r²SCAN run on Sr2MnGaO5 (No. 36) finished: unit cell volume (36 atoms) = 463.0 Å³
MACE-MPA-0+D3(BJ) (machine-learned potential) run on KAl2NbO6 (No. 15) finished: unit cell volume (Z = 4) = 584.6 Å³
PBEsol run on Rb2HgBi (No. 63) finished: unit cell volume (16 atoms) = 647.3 Å³
r²SCAN run on VPbO2 (R-3m) finished: unit cell volume (hexagonal axes, Z = 3) = 173.5 Å³, volume per atom = 14.46 Å³
MACE-MPA-0+D3(BJ) (machine-learned potential) run on Na3VTe4 (No. 160) finished: unit cell volume (hexagonal axes, 24 atoms) = 691.5 Å³
r2SCAN+SOC run on Ag2HgPbTe4 (I-42m) finished: unit cell volume = 555.9 Å³, number of formula units Z = 2, volume per atom = 34.75 Å³
r²SCAN run on Cr2Ir3Rh9Pd2 (No. 42) finished: unit cell volume (Z = 4) = 889.5 Å³
r²SCAN run on Li2MgHgBi2 (No. 115) finished: unit cell volume = 159.3 Å³, number of formula units Z = 1